1. Cs2 O12 Pu1 U3 (R-3m): HSE computed E_gap 3.21 eV
2. AuN2Te (P-1): r2SCAN+rVV10 computed E_gap 1.14 eV
3. ordered Sn0.5Ge0.5Pb2 (Cm), at 2 GPa: GGA-PBEsol computed E_gap 0.00 eV
4. Au1 Cd1 Cs1 S2 (Cmme): HSE computed E_gap 3.11 eV; vs experiment: Au1 Cd1 Cs1 S2 (phase not stated): band gap = 3.0 eV